According to r²SCAN, Ge₃O₅ (P2₁/c) has a volume of the conventional unit cell (64 atoms) of 677.1 Å³.